Computed values

Compound	Space group	Case	Functional	Sb Mössbauer isomer shift with respect to InSb [mm/s]	Antimony nuclear quadrupole coupling e²Qq [mm/s]	EFG Vzz (Sb) [×10²¹ V/m²]	ηQ(Sb)
BaRhBiSb	Cmcm	121Sb Mössbauer spectrum	r²SCAN+rVV10	1.11	7.08	-16.1	0.13